a-Si<sub>0.95</sub>H<sub>0.05</sub> (2.243 g/cm3)
functional: r²SCAN+rVV10
remark: a learned potential made the glass
pressure: -0.3 GPa

a-Si–N (90 at.% Si and 10 at.% N, 2.432 g/cm3)
functional: r²SCAN+rVV10
remark: a learned potential made the glass
pressure: 0.7 GPa

a-Si<sub>0.46</sub>H<sub>0.35</sub>N<sub>0.19</sub> (1.956 g/cm3)
functional: r²SCAN+rVV10
remark: a learned potential made the glass
pressure: 0.4 GPa

a-B<sub>0.49</sub>H<sub>0.3</sub>N<sub>0.21</sub> (2.651 g/cm3)
functional: r²SCAN+rVV10
remark: a learned potential made the glass; the glass is under strong stress
pressure: 30.1 GPa

a-Si<sub>0.73</sub>C<sub>0.27</sub> (2.199 g/cm3)
functional: r²SCAN+rVV10
remark: a learned potential made the glass
pressure: -5.5 GPa